TiZrC2 (R-3m)
functional: r2SCAN meta-GGA
cell volume V (hexagonal axes): 139.4 Å³
number of formula units Z: 3

NbAs2 (C2/m)
functional: r2SCAN meta-GGA
cell volume V: 218.3 Å³
number of formula units Z: 4

SnHgSe (P3m1)
functional: HSEsol
cell volume V: 79.62 Å³
number of formula units Z: 1
volume per atom: 26.54 Å³

Mo3Ta (Immm)
functional: MACE-MPA-0 (machine-learned potential)
cell volume V: 130.1 Å³
number of atoms in the cell: 8

ordered W0.25Mo0.75SeTe (P3m1)
functional: DFT-LDA
cell volume V: 257.9 Å³
number of atoms in the cell: 12

ZnCdMg2Se4 (Amm2)
functional: PET-OMAD-S+D3(BJ) (machine-learned potential)
cell volume V: 397.3 Å³
number of formula units Z: 2

NiCoW2Nb4 (R-3m)
functional: r2SCAN meta-GGA
cell volume V (hexagonal axes): 380.9 Å³
number of atoms in the cell: 24

CdAgCuGeSe2Te2 (P1)
functional: GGA-PBEsol
cell volume V (8 atoms): 213.1 Å³
volume per atom: 26.63 Å³

ordered Sn0.875Si0.125 (P-43m)
functional: PET-OMAD-S (machine-learned potential)
cell volume V: 261.2 Å³
number of atoms in the cell: 8

Ca3SbBr3 (Pm-3m)
functional: GGA-PBEsol
cell volume V: 219.9 Å³
number of atoms in the cell: 7

CsSb2S4 (P-1)
functional: GGA-PBE
cell volume V (14 atoms): 446.7 Å³

Mn2Ca2N3H (Cmcm)
functional: r2SCAN meta-GGA
cell volume V: 386.6 Å³
number of formula units Z: 4